Lu (space group No. 194) | r2SCAN | basal-plane ρλ 15.46 10⁻¹⁶ Ω m² | ρ × λ parallel to the c axis 5.978 10⁻¹⁶ Ω m²
fluorite-type LaH2 (space group Fm-3m), +3% biaxial strain in the (001) plane | PBEsol | basal-plane ρλ 17.83 10⁻¹⁶ Ω m² | ρ × λ parallel to the c axis 15.69 10⁻¹⁶ Ω m² | elastic strain energy 6.372 meV per atom | average in-plane stress (tensile positive) 2.420 GPa
fcc Ir (space group Fm-3m), +1.5% biaxial strain in the (001) plane | optB88-vdW | basal-plane ρλ 3.656 10⁻¹⁶ Ω m² | ρ × λ parallel to the c axis 3.910 10⁻¹⁶ Ω m² | elastic strain energy 10.94 meV per atom | average in-plane stress (tensile positive) 7.658 GPa
Ta (space group No. 229), under biaxial strain of +2% in the (001) plane | PBEsol | basal-plane ρλ 4.364 10⁻¹⁶ Ω m² | ρ × λ parallel to the c axis 3.924 10⁻¹⁶ Ω m² | elastic strain energy 10.22 meV per atom | average in-plane stress (tensile positive) 4.470 GPa
MoRu2 (space group No. 139) | r2SCAN | basal-plane ρλ 4.190 10⁻¹⁶ Ω m² | ρ × λ parallel to the c axis 5.262 10⁻¹⁶ Ω m²
HfTaCN (space group No. 156), at the lattice parameters of HfZrCN | PBEsol | basal-plane ρλ 34.19 10⁻¹⁶ Ω m² | ρ × λ parallel to the c axis 12.68 10⁻¹⁶ Ω m²
TaHf2C3 (space group No. 164) | r2SCAN | basal-plane ρλ 13.50 10⁻¹⁶ Ω m² | ρ × λ parallel to the c axis 15.32 10⁻¹⁶ Ω m² | Poisson's ratio (Voigt–Reuss–Hill average) 0.189 | polycrystalline P-wave velocity 6.535 km/s | polycrystalline shear wave velocity 4.049 km/s | Debye temperature (elastic) 581.0 K
L10 AuCu (space group P4/mmm), +1.5% biaxial strain in the (001) plane | r2SCAN | basal-plane ρλ 7.291 10⁻¹⁶ Ω m² | ρ × λ parallel to the c axis 8.713 10⁻¹⁶ Ω m²
NiAs-type PdSb, under biaxial strain of +3% in the (0001) plane | PBEsol | basal-plane ρλ 9.121 10⁻¹⁶ Ω m² | ρ × λ parallel to the c axis 11.22 10⁻¹⁶ Ω m² | elastic strain energy 18.81 meV per atom | average in-plane stress (tensile positive) 4.858 GPa
W (space group Im-3m), -1% biaxial strain in the (111) plane | PBE | basal-plane ρλ 7.706 10⁻¹⁶ Ω m² | ρ × λ parallel to the c axis 7.771 10⁻¹⁶ Ω m²
3R-CaSi2 | PBEsol | basal-plane ρλ 39.14 10⁻¹⁶ Ω m² | ρ × λ parallel to the c axis 35.65 10⁻¹⁶ Ω m²
ZrTaC2 (space group P4/mmm) | PBEsol | basal-plane ρλ 10.16 10⁻¹⁶ Ω m² | ρ × λ parallel to the c axis 9.295 10⁻¹⁶ Ω m²
γ-VH2, under biaxial strain of -1% in the (001) plane | PBE | basal-plane ρλ 7.366 10⁻¹⁶ Ω m² | ρ × λ parallel to the c axis 6.798 10⁻¹⁶ Ω m² | elastic strain energy 1.383 meV per atom | average in-plane stress (tensile positive) -3.282 GPa
Rb (space group No. 229), (111) biaxial strain, ε∥ = +2.4%, ε⊥ = 0 | PBE | basal-plane ρλ 25.66 10⁻¹⁶ Ω m² | ρ × λ parallel to the c axis 25.75 10⁻¹⁶ Ω m²
α-TiAu | PBEsol | basal-plane ρλ 11.23 10⁻¹⁶ Ω m² | ρ × λ parallel to the c axis 26.00 10⁻¹⁶ Ω m²
B1 YS, under biaxial strain of -0.8% in the (001) plane | PBEsol | basal-plane ρλ 9.498 10⁻¹⁶ Ω m² | ρ × λ parallel to the c axis 9.795 10⁻¹⁶ Ω m² | elastic strain energy 2.366 meV per atom | average in-plane stress (tensile positive) -2.386 GPa